r2SCAN+rVV10 run on YCu2ScTe4 (P2/m) finished: ratio of bulk modulus to shear modulus = 1.95, longitudinal wave velocity = 3.75 km/s, transverse wave speed c_T = 2.07 km/s, mean sound velocity v_m = 2.31 km/s, T_Debye = 230 K, minimal lattice thermal conductivity (k_min) = 0.49 W/(m·K)
r2SCAN meta-GGA run on Mg₂(BO₃)F (Pnma, No. 62) finished: ratio of bulk modulus to shear modulus = 2.04, longitudinal wave velocity = 8.39 km/s, transverse wave speed c_T = 4.57 km/s, mean sound velocity v_m = 5.10 km/s, T_Debye = 712 K, minimal lattice thermal conductivity (k_min) = 2.1 W/(m·K)
r2SCAN+rVV10 run on SrCuScTe3 (P21/m) finished: ratio of bulk modulus to shear modulus = 1.89, longitudinal wave velocity = 3.65 km/s, transverse wave speed c_T = 2.03 km/s, mean sound velocity v_m = 2.26 km/s, T_Debye = 221 K, minimal lattice thermal conductivity (k_min) = 0.46 W/(m·K)
r2SCAN+rVV10 run on huangite CaAl₆(SO₄)₄(OH)₁₂ finished: ratio of bulk modulus to shear modulus = 1.33, longitudinal wave velocity = 7.12 km/s, transverse wave speed c_T = 4.36 km/s, mean sound velocity v_m = 4.81 km/s, T_Debye = 689 K, minimal lattice thermal conductivity (k_min) = 2.0 W/(m·K)